DFT (PBEsol) gives trigonal CsGeBiI₆ [P312] a volume of 49.2 Å³ per atom.
DFT (PBEsol) gives trigonal BaFeTeO₆ [P312] a shear modulus (Hill average) of 42.51 GPa, a Young's modulus (Hill average) of 112.0 GPa, an elastic constant C11 of 210.5 GPa, an elastic constant C12 of 100.3 GPa, an elastic constant C13 of 56.96 GPa and an elastic constant C33 of 121.2 GPa.
r2SCAN meta-GGA gives trigonal Zr₃C₂ [P-3m1] a permittivity at 633 nm (ε1) of 1.3 and a permittivity at 633 nm (ε2) of 14.
r2SCAN+rVV10 predicts that monoclinic Rb₃PaPu₂Se₆ [C2/m] has a states at Fermi level with spin-orbit coupling of 0.91 per eV per atom.
WC predicts that cubic Ag₇Si [Fm-3m] has a density of states within about 0.2 eV of the Fermi level of 0.246 states/eV per atom.
PBEsol+DMFT predicts that monoclinic PtCoSi₂ [P2₁] has a largest lasting moment of a d shell in the paramagnet of 0.099 μB, a largest instantaneous moment of a d shell of 1.325 μB and a mass enhancement of the quasiparticles of 1.169.
r2SCAN+U gives monoclinic KCr(C₂O₄)₂·2H₂O [C2/m] a site moments (Cr) of 2.43 μB.
HSE06 hybrid DFT gives monoclinic CuGaTe₄Cl₄ [P2₁/c] a theoretical band gap of 1.43 eV.
r2SCAN meta-GGA predicts that Ga at infinite dilution in gamma-TiAl [P4/mmm] (remark: it replaces Al) has a heat of solution at saturation of 0.07 eV and a change of volume of -1.6 Å³ per solute atom.
r2SCAN meta-GGA predicts that the (010) surface of orthorhombic Ba₂CaO₃ [Fddd] has a surface ionization energy of 3.42 eV.
r2SCAN+U+rVV10 predicts that monoclinic Co₃Mn₄O₁₄ [Cc] has a barrier to sliding of 0.16 meV/Å² and a barrier to sliding, at the harder gap if there are two of 0.16 meV/Å².
r2SCAN meta-GGA gives Sr3MnN3 [P63/m] an electrons outside the atoms per formula unit of 0.11.
HSE06 with spin–orbit coupling gives electrons as charge carriers in tetragonal Ag₅BiF₈ [I-4m2] a Seebeck coefficient at 900 K (doping 1e+18 per cm³) of -704 μV/K, a Seebeck coefficient at 900 K (doping 1e+19 per cm³) of -506 μV/K, a Seebeck coefficient at 900 K (doping 1e+20 per cm³) of -309 μV/K and a Seebeck coefficient at 900 K (doping 1e+21 per cm³) of -123 μV/K.
r2SCAN meta-GGA predicts that orthorhombic Sr₂RhIrGa₄ [Amm2] has a states at Fermi level with spin-orbit coupling of 0.48 per eV per atom.
r2SCAN meta-GGA gives cubic KLi₄Ag₃Cl₁₂ [Im-3] a mean Bader charge (K) of 0.88 e, a mean Bader charge (Li) of 0.91 e, a mean Bader charge (Ag) of 0.89 e and a mean Bader charge (Cl) of -0.60 e.
r2SCAN+U gives cubic RaSrMnWO₆ [F-43m] a mean electron effective mass of 1.70 electron masses.
r2SCAN meta-GGA predicts that monoclinic AgHg₂PdF₈ [P2/m] has an electron density of states mass of 4.7 m_e, an effective density of conduction states at 300 K of 2.6e+20 per cm³, a distance to the next conduction band of its spin of 0.15 eV, a hole mass of 4.2 m_e, a hole density of states mass of 6.5 m_e and an effective density of valence states at 300 K of 4.2e+20 per cm³.
r2SCAN+rVV10 gives YbMg2Bi2 [P-3m1] an absorption of a small sphere in water (400 to 700 nm) of 3.9 μm²/μm³ and an absorption of a small sphere in water (700 to 1350 nm) of 2.2 μm²/μm³.
r2SCAN meta-GGA gives PdInGa2 [Cmcm] a field gradient Vzz (Pd) of -3.13 ×10²¹ V/m², a field gradient's asymmetry (Pd) of 0.62, a quadrupole coupling size (Pd) of 49.9 MHz, a highest NQR line (Pd) of 14.1 MHz, a field gradient Vzz (In) of -16.0 ×10²¹ V/m² and a field gradient's asymmetry (In) of 0.96.
r2SCAN meta-GGA gives Cu2FeGeSe4 [I-42m] a theoretical least direct gap of 0.74 eV.
r2SCAN+rVV10 predicts that amorphous Al67Si18Bi15 oxide (remark: a learned potential made the glass) has a harmonic heat capacity (100 K) of 0.185 J/(g K), a harmonic heat capacity (150 K) of 0.297 J/(g K), a harmonic heat capacity (200 K) of 0.393 J/(g K), a harmonic heat capacity (250 K) of 0.472 J/(g K), a harmonic heat capacity (300 K) of 0.534 J/(g K) and a harmonic heat capacity (400 K) of 0.622 J/(g K).
r2SCAN meta-GGA predicts that cubic Y₃O₄ [Fd-3m] has a net magnetic moment of 0.05 μB per atom.
r2SCAN meta-GGA gives TlTaS3 [Pnma] an elastic constant (C44) of 16.4 GPa, an elastic constant (C55) of 18.9 GPa and an elastic constant (C66) of 21.8 GPa.
r2SCAN with spin–orbit coupling gives In3GaN4 [Cm] (remark: The undoped crystal's own electrons and holes change the coefficient by 10 μV/K or more up to 10¹⁹ per cm³ at 600 K and up to 10²⁰ at 900 K, and the second set's often at heavier doping and lower temperature too. Those values, of which some even have their sign reversed, hang on the gap, and on giving electrons and holes the same relaxation time. r2SCAN usually makes a gap too narrow. HSE06 gives these bands a gap of 1.02 eV) a undoped carriers of each sign (300 K) of 5.9e+15 per cm³, a undoped carriers of each sign (600 K) of 5.3e+17 per cm³ and a undoped carriers of each sign (900 K) of 3.1e+18 per cm³.
r2SCAN meta-GGA predicts that rhombohedral LaPd₂Al [R-3m] (remark: metallic, and in good metals electrons carry most of the heat) has an electronic thermal conductivity by Wiedemann Franz at 300 K of 44 W/(m K), a bulk over shear modulus of 2.99, a longitudinal sound speed of 4.16 km/s, a transverse sound speed of 2.00 km/s, a mean sound speed of 2.25 km/s, a Debye temperature of 243 K and a minimum lattice thermal conductivity of 0.60 W/(m K).
r2SCAN meta-GGA gives monoclinic RhPt₂Ge₄ [C2/m] a field gradient Vzz (Rh) of 6.63 ×10²¹ V/m² and a field gradient's asymmetry (Rh) of 0.70.
r2SCAN meta-GGA predicts that orthorhombic Y₅Sc₅Sn₆ [Amm2] has a magnetisation of 0.037 T and a spin polarisation at Fermi level of 14 %.
HSE06 hybrid DFT gives Ta on Zr's site in amorphous ZrSiO4 (mean over sites) (remark: this method failed its lab check; a learned potential made the glass) an effective correlation energy U (charge 0) of 0.54 eV.
r2SCAN meta-GGA predicts that orthorhombic RhGaGe₂ [Cmcm] has an electrons per atom (filled shells, Ge 4s) of 1.4, a band centre from the Fermi level (filled shells, Ge 4s) of -8.88 eV, an electrons per atom (filled shells, Ge 4p) of 2.6 and a band centre from the Fermi level (filled shells, Ge 4p) of -4.52 eV.
N12 gives a Va_Pd× center (4-fold site) in orthorhombic RbPd₂F₅ [Imma] (32-atom supercell, elemental reference states) (remark: doubtful: it includes the strain energy of another functional's geometry) a formation energy of 0.07 eV.
r2SCAN meta-GGA gives tetragonal Zr₄PdAs [P4/mcc] a volume of 20.1 Å³ per atom.
TASK predicts that hexagonal Li₆AsBi [P-6m2] has a hole mass (harmonic mean over directions) of 0.382 m_e.